At the r2SCAN+rVV10 level, amorphous 42.1ZrO2–40.9HfO2–17Al2O3 (mol%) (remark: a learned potential made the glass) shows a minimum thermal conductivity κ_min at 300 K from the Cahill model of 1.1 W m-1 K-1, a high-T Cahill-Watson-Pohl minimum thermal conductivity of 1.2 W m-1 K-1, a longitudinal sound velocity of 5.62 km/s and a transverse sound velocity vt of 2.93 km/s. According to r2SCAN + SOC, CB electrons in tetragonal Tl2HgSnTe4 (thallium mercury tin telluride) [I-42m, #121] (remark: The undoped crystal's own electrons and holes change the coefficient by 10 μV/K or more up to 10¹⁸ per cm³ at 300 K, up to 10¹⁹ at 600 K and up to 10¹⁹ at 900 K, and the second set's often at heavier doping and lower temperature too. Those values hang on the gap, and on giving electrons and holes the same relaxation time. r2SCAN usually makes a gap too narrow. HSE06 gives these bands a gap of 0.38 eV) has a Seebeck coefficient S at T = 600 K and doping concentration 1e+18 cm⁻³ of -178 μV K⁻¹, a Seebeck coefficient S at T = 600 K and doping concentration 1e+19 cm⁻³ of -236 μV K⁻¹, a Seebeck coefficient S at T = 600 K and doping concentration 1e+20 cm⁻³ of -123 μV K⁻¹ and a Seebeck coefficient S at T = 600 K and doping concentration 1e+21 cm⁻³ of -63 μV K⁻¹. At the r2SCAN+rVV10 level, Cd2BiSbO6 [R-3] shows an atomic volume of 13.6 Å3/atom. According to DFT-r2SCAN, tetragonal intermetallic Pd3Au12In [P4/mmm, #123] has a N(EF) with SOC of 0.29 per eV per atom. According to HSE03, ZrCuPdAl [F-43m] (on the lattice of ZrIrPdAl) has a D(E) averaged from about 0.2 eV below to about 0.2 eV above EF of 0.311 states/eV per atom and a mean Fermi velocity ⟨vF⟩ of 5.267 10⁵ m/s. At the DFT-r2SCAN level, monoclinic Sr2Pd6AlSi (strontium palladium aluminum silicide) [C2/m, #12] shows a Sr 4d partial density of states at the Fermi level per eV per Sr atom of 0.19, a Pd 4d partial density of states at the Fermi level per eV per Pd atom of 0.16, an Al 3p partial density of states at the Fermi level per eV per Al atom of 0.41 and a Si 3p partial density of states at the Fermi level per eV per Si atom of 0.54. At the r2SCAN+rVV10 level, triclinic C12H16CoN6O2S2 [P-1, #2] shows a shortest O–H distance of 0.98 angstrom, a shortest C–H distance of 1.08 angstrom, a shortest C–N distance of 1.17 angstrom, a shortest C–S distance of 1.63 angstrom and a shortest Co–N distance of 2.04 angstrom. According to HSE06 + SOC, holes in Cu2ZnGeSe2S2 [Pmn21] has a max. power factor/τ (Seebeck magnitude ≥ 100 μV/K, T = 300 K) of 4.0 ×10¹⁰ W/(m K² s) and a max. power factor/τ (Seebeck magnitude ≥ 100 μV/K, T = 600 K) of 21 ×10¹⁰ W/(m K² s). According to DFT-r2SCAN, hexagonal Ta3GaB2 (tantalum gallium boride) [P6_3/mmc, #194] has a zz component of the Ga electric-field-gradient tensor in its principal axis system of -12.9 ×10²¹ V/m², a ηQ(Ga) of 0.00, an abs(CQ) for Ga of 53.4 MHz, a highest pure quadrupole resonance frequency of gallium of 26.7 MHz, a zz component of the B electric-field-gradient tensor in its principal axis system of 0.22 ×10²¹ V/m² and a ηQ(B) of 0.00. According to r2SCAN+rVV10, Ag2AuTe5 [C2/m] has a C11 of 115 GPa, a C12 of 36.4 GPa, a C13 of 34.9 GPa, a C22 of 114 GPa, a C23 of 32.5 GPa and a C33 of 120 GPa. At the r2SCAN+U level, KMoF6 [Immm] shows an atomic volume of 23.3 Å3/atom. At the DFT-r2SCAN level, orthorhombic CsP4N7 [Pnma, #62] shows an electron mass parallel to the c-axis of 0.52 m_e, an electron effective mass along [100] of 0.96 m_e and an electron effective mass along b of 3.4 m_e. According to DFT-r2SCAN, Zr2Ta3Fe [P63/mmc] has a reflectance at 450 nm of 52 %, a reflectance at 550 nm of 59 %, a reflectance at 633 nm of 61 % and a reflectance at 650 nm of 62 %. According to DFT-r2SCAN, Na3Hg2 [P42/mnm] has a g(EF) of 0.35 per eV per atom. At the DFT-r2SCAN level, tetragonal intermetallic Sr2MgAu2 [P4/mbm, #127] shows a hyperbolic spectral bandwidth Δ(ħω) of 0.00 eV and an average imaginary part of the interband relative permittivity (800–2500 nm) of 29. According to DFT-r2SCAN, Ni14RhZn [Amm2] has a calculated band gap of 0.00 eV. According to DFT-r2SCAN, monoclinic BeCaB2O5 [P2_1/c, #14] has a wavenumber of the highest-lying longitudinal polar phonon of 1476 1/cm. Experiment gives Bi2Se3 (R-3m) a band gap of 0.27 eV (tetradymite, 298 K), a band gap of 0.3 eV (rhombohedral, single crystal) and a density of 7.67 g/cm³. At the HSE06+D3 level, rhombohedral bismuth selenide [R-3m, #166] shows a calculated minimum direct band gap of 0.58 eV, a bandgap calculated with spin–orbit coupling (SOC) of 0.24 eV, a ρ_calc of 7.98 g/cm3 and a decomposition energy (negative if stable) of -63 meV/atom. According to DFT-r2SCAN, gamma-brass Zn11Rh2 (remark: metallic, and in good metals electrons carry most of the heat) has an electronic part of the thermal conductivity at 300 K derived from the electrical resistivity via the W–F law of 31 W m-1 K-1, a B/G of 2.25, a longitudinal acoustic velocity of 4.74 km/s, a vt of 2.51 km/s, an average sound speed v_avg of 2.80 km/s, a Debye temperature of 346 K and a minimum lattice thermal conductivity κ_min of 0.94 W m-1 K-1. At the DFT-r2SCAN level, hexagonal Ta6CoAs2 (tantalum cobalt arsenide) [P-62m, #189] shows a zz component of the Co electric-field-gradient tensor in its principal axis system of -4.31 ×10²¹ V/m², a ηQ(Co) of 0.00, an abs(CQ) for Co of 43.8 MHz, a highest pure quadrupole resonance frequency of cobalt of 9.38 MHz, a zz component of the As electric-field-gradient tensor in its principal axis system of 0.16 ×10²¹ V/m² and a ηQ(As) of 0.00. At the SevenNet-0 (machine-learned potential) level, tetragonal intermetallic Zr2NiAu [P4mm, #99] shows an atomic volume of 18.5 Å3/atom. At the DFT-r2SCAN level, tetragonal intermetallic MnCoGa2 [P4/mmm, #123] shows an abs. cross section per particle volume (small sphere in water, 400–700 nm) of 14 μm²/μm³ and an abs. cross section per particle volume (small sphere in water, 700–1350 nm) of 7.1 μm²/μm³. At the DFT-r2SCAN level, SrAcPd2 [Amm2] shows a shortest Pd–Pd distance of 2.93 angstrom, a shortest Ac–Pd distance of 3.17 angstrom and a shortest Sr–Pd distance of 3.19 angstrom. At the DFT-r2SCAN level, tetragonal BaMnAgP (barium manganese silver phosphide) [P4/nmm, #129] shows an absorptive part of the interband relative permittivity at 3 eV of 7.2 and an absorptive part of the interband relative permittivity at 5 eV of 7.2.